## Cs2AgHCl6 (P4_2/mnm)
r2SCAN+rVV10 results
formation energy per atom: -1.32 eV/atom

## L12 PtNi3 (Pm-3m), Fe substitutional on Pt (FePt), 1 of 8 replaced
DFT (PBEsol) results
substitution energy: 0.09 eV

## cubic CrN (100) with a tetragonal ZnF2 (101) overlayer
r2SCAN+rVV10 results
work of separation per unit area: 1.45 J/m^2
shortest interatomic distance across the interface: 2.01 Å
interface dipole potential: 0.629 eV

## BaSr3Ge2 (Pmc2_1), conduction electrons
r2SCAN with spin–orbit coupling results
remark: The undoped crystal's own electrons and holes change the coefficient by 10 μV/K or more up to 10¹⁸ per cm³ at 600 K and up to 10¹⁹ at 900 K, and the second set's often at heavier doping and lower temperature too. Those values hang on the gap, and on giving electrons and holes the same relaxation time. r2SCAN usually makes a gap too narrow. HSE06 gives these bands a gap of 0.54 eV
Seebeck coefficient at 900 K and a carrier concentration of 1e+18 cm⁻³: -159 μV K⁻¹
Seebeck coefficient at 900 K and a carrier concentration of 1e+19 cm⁻³: -231 μV K⁻¹
Seebeck coefficient at 900 K and a carrier concentration of 1e+20 cm⁻³: -146 μV K⁻¹
Seebeck coefficient at 900 K and a carrier concentration of 1e+21 cm⁻³: -84 μV K⁻¹

## C4H12F10N2Th2 (P21/c)
HSE06 hybrid DFT results
computed E_g (direct): 9.06 eV
computed fundamental gap including spin–orbit effects: 9.02 eV
computed spin-orbit-corrected direct band-gap energy: 9.02 eV

## Ta5Rh (P4/mmm)
r2SCAN meta-GGA results
Fermi-level density of states g(E_F) in the presence of SOC: 0.79 per eV per atom
cohesive energy E_c including the spin-orbit interaction: 7.35 eV/atom

## half-Heusler LiAlGe, Li vacancy (VLi), defect formation energy minimized over growth conditions
r2SCAN with HSE06 band edges results
formation energy at the VBM for charge state 0: 0.14 eV
formation energy at the VBM for charge state -1: 0.16 eV

## hexagonal-diamond Ge, substitutional Cl (ClGe), 1 of 36 replaced
r2SCAN+SOC results
substitution energy: 1.80 eV

## Li4HfIrO6 (C2)
r2SCAN shifted to the HSE06 gap results
refractive index in the long-wavelength limit: 2.15
electronic contribution to the dielectric constant: 4.64
refractive index n (λ = 589 nm): 2.17
Δn (long-wavelength limit): 0.186
double refraction for 589 nm light: 0.228
direct-transition absorption onset at α = 1 × 10⁴ cm⁻¹: 1.62 eV

## NbRh (P21/m)
r2SCAN meta-GGA results
unit cell dimension a: 2.823 Å
unit-cell edge length b: 4.606 Å
c: 4.905 Å
density: 10.27 g/cm3
mean nearest-neighbour distance: 2.612 Å
angle β between the conventional lattice vectors a and c: 96.64 deg

## Ba4GaON3 (Pbca)
r2SCAN meta-GGA results
bulk modulus: 44.1 GPa

## Se2S (C2), (100) facet
r2SCAN+rVV10 results
γ_surf: 0.18 J/m^2